Within r²SCAN+rVV10 shifted to the HSE06 gap, C6H9FO4 (P212121) is found to have a photon energy at which the direct absorption coefficient reaches 1 μm⁻¹ of 6.09 eV, a calculated offset of the absorption onset above the band gap of 0.11 eV, a photon energy at which the direct absorption coefficient reaches 10 μm⁻¹ of 6.82 eV, a linear absorption coefficient (direct transitions, 589 nm) of 0.00 per μm and an ideal solar cell efficiency η (thickness L = 0.5 μm, direct absorption) of 0.0 %.